First-principles data

C₄H₁₄GaN (Pnma) by HSE06 hybrid DFT => computed band gap 6.64 eV
Lu₂AlSi₂ (Immm) by AM05 => computed band gap 0.00 eV
Cd₄Sn₄Se₇Te (Pmm2), fixed Cd₄Zn₄Se₇Te cell by HSE06 hybrid DFT => computed band gap 0.00 eV
LaAuSO2 (P21), -3.6% biaxial strain in the (001) plane, other dimensions held by evGW0@r2SCAN => computed band gap 3.09 eV
CdAl₄As₂P₂S (Pm), under biaxial strain of +0.75% in the (001) plane by HSE06 hybrid DFT => computed band gap 2.19 eV
SrCdMn2Cl8 (P2/m) by HSE06 hybrid DFT => computed band gap 4.45 eV
Ba₂TiS₄ (Pnma) by HSE06 hybrid DFT => computed band gap 2.95 eV
MnF₂ (P4₂/nmc) by HSE06 hybrid DFT => computed band gap 5.24 eV [observed: MnF2 (rutile, P42/mnm): band gap = 9.0 eV]